compound; space group; method; result
Nb₃TaSe₈; Pm, #6; r2SCAN+rVV10; net magnetic moment 0.00 μB/atom
GaCdRhIr; F-43m, #216; PET-OMat-S (machine-learned potential); lowest optical phonon at the zone centre (negative if imaginary) 132.3 cm⁻¹